First-principles data

- cubic LaFeO3: hybrid DFT (HSE06) (remark: doubtful) calculated energy band gap 1.20 eV
- FeCo4Al5 in P4/mmm, tetragonal: DFT (r2SCAN) calculated energy band gap 0.00 eV